{"formula": "YMgCo2", "sg": "Pmma", "xc": "DFT (r2SCAN)", "total spin moment per formula unit [μB]": 3.18}
{"formula": "Au2Ga3", "sg": "P-3m1", "xc": "r2SCAN+rVV10", "total spin moment per formula unit [μB]": 0.00}
{"formula": "BiCs5O", "sg": "Immm", "xc": "r2SCAN+rVV10", "total spin moment per formula unit [μB]": 0.00}
{"formula": "BiInSn2", "sg": "I-42d", "xc": "r2SCAN+rVV10", "total spin moment per formula unit [μB]": 0.00}